First-principles data

At the r2SCAN level, Ti3Sn (Pm-3m) (-2.4% biaxial strain in the (110) plane) shows a mean density of states in a window of roughly ±0.2 eV centred on E_F of 1.218 states/eV per atom, a strain energy of 16.78 meV per atom and a mean biaxial stress (tension positive) of -6.335 GPa.
According to r2SCAN, TaNb₂Pt₃ (P4/mmm) has a mean density of states in a window of roughly ±0.2 eV centred on E_F of 0.564 states/eV per atom, a Drude plasma energy ħω_p averaged over directions of 6.481 eV, a basal-plane Drude plasma energy ħω_p of 6.728 eV, a Drude ħω_p (c-axis component) of 5.958 eV, a (ρλ)_avg over directions of 8.634 10⁻¹⁶ Ω m² and a resistivity–mean free path product in the basal plane of 8.192 10⁻¹⁶ Ω m².
According to PBEsol, SrPdAuSi2 (I-4m2) (+2.4% uniaxial strain along [110], other dimensions held) has a mean density of states in a window of roughly ±0.2 eV centred on E_F of 0.448 states/eV per atom, a strain energy of 4.277 meV per atom and a σ (uniaxial, tension positive) of 3.031 GPa.
At the r2SCAN level, GeMoSe₃Te (Pm) shows a mean density of states in a window of roughly ±0.2 eV centred on E_F of 0.445 states/eV per atom.
At the PBEsol+SOC level, MoIr₃Co₂ (P-6m2) (fixed MoCu₃Co₂ cell) shows a mean density of states in a window of roughly ±0.2 eV centred on E_F of 0.955 states/eV per atom, a largest single-site spin moment (m_max) of 1.474 μB and a maximum magnitude of the site-projected orbital moment of 0.079 μB.
At the mBEEF level, a sheet of InSb2Se (two layers, parallel, Sb over In) shows a mean density of states in a window of roughly ±0.2 eV centred on E_F of 0.392 states/eV per atom.
According to HSE06, Ag₂CuS₂ (P2₁/c) (at 16 GPa) has a mean density of states in a window of roughly ±0.2 eV centred on E_F of 0.188 states/eV per atom.
According to PBEsol, the (1 1 0) facet of MnFe₂PdNi₂ (P4mm) (5.5 Å slab) has a mean density of states in a window of roughly ±0.2 eV centred on E_F of 0.839 states/eV per atom, a spin polarisation in the vicinity of the Fermi level of -51.64 % and a largest single-site spin moment (m_max) of 3.990 μB.
According to PBEsol, YRh2NiB (P4/mmm) has a mean density of states in a window of roughly ±0.2 eV centred on E_F of 0.064 states/eV per atom.
At the PBEsol level, ScMgLa₂ (Pmm2) shows a mean density of states in a window of roughly ±0.2 eV centred on E_F of 1.381 states/eV per atom, an average Fermi velocity of 2.175 10⁵ m/s, an isotropic shear modulus μ (Hill approximation) of 18.85 GPa, an isotropic Young's modulus in the Voigt–Reuss–Hill (VRH) scheme of 47.88 GPa, a Drude plasma energy ħω_p averaged over directions of 3.545 eV and a (ρλ)_avg over directions of 13.04 10⁻¹⁶ Ω m².
At the r2SCAN level, Pd₆InSb (P-6m2) shows a mean density of states in a window of roughly ±0.2 eV centred on E_F of 0.368 states/eV per atom.
At the r2SCAN level, V4Au (Fmmm) (on the lattice of Ta4Au) (remark: doubtful: a control may not isolate what it is meant to, or may not be quite as described) shows a mean density of states in a window of roughly ±0.2 eV centred on E_F of 1.218 states/eV per atom.